Calculated properties

## Ti5Ru3 (Im-3m, cubic)
mBEEF results
volume of the unit cell (Z = 2): 237.4 Å³
volume per atom: 14.84 Å³

## V2FePd (P4/mmm)
PET-OMat-S (machine-learned potential) results
unit cell volume: 51.99 Å³
number of atoms in the cell: 4
volume per atom: 13.00 Å³

## PbGa2Br8 (C2/m, monoclinic)
rev-vdW-DF2 results
unit-cell volume (22 atoms): 763.0 Å³

## Gd3ScN (Pm-3m)
MACE-MPA-0 (machine-learned potential) results
unit cell volume: 120.2 Å³
number of formula units Z: 1